At the GW (G0W0@r2SCAN) level, Rb2WCl6 (space group #12) shows a quasiparticle weight at the valence band maximum of 0.73 and a renormalisation factor Z at the conduction-band minimum of 0.74. At the GW (G0W0@r2SCAN) level, BaNi4O8 (space group R-3m) shows a quasiparticle weight at the valence band maximum of 0.55 and a renormalisation factor Z at the conduction-band minimum of 0.65. At the GW (G0W0@r2SCAN) level, BaCu2O2 (space group #141) shows a quasiparticle weight at the valence band maximum of 0.69 and a renormalisation factor Z at the conduction-band minimum of 0.81. At the GW (G0W0@r2SCAN) level, Ba(O2)3 (space group #15) shows a quasiparticle weight at the valence band maximum of 0.59 and a renormalisation factor Z at the conduction-band minimum of 0.57. According to GW (G0W0@r2SCAN), YCu2O4 (space group #15) has a quasiparticle weight at the valence band maximum of 0.66 and a renormalisation factor Z at the conduction-band minimum of 0.66. At the GW (G0W0@r2SCAN) level, CuAu-ordered CuInS2 (space group P-4m2) shows a quasiparticle weight at the valence band maximum of 0.64 and a renormalisation factor Z at the conduction-band minimum of 0.71. At the GW (G0W0@r2SCAN) level, Ag3AsS4 (space group #31) shows a quasiparticle weight at the valence band maximum of 0.74 and a renormalisation factor Z at the conduction-band minimum of 0.77. According to GW (G0W0@r2SCAN), Cu6TaVS8 (space group #115) has a quasiparticle weight at the valence band maximum of 0.71 and a renormalisation factor Z at the conduction-band minimum of 0.70.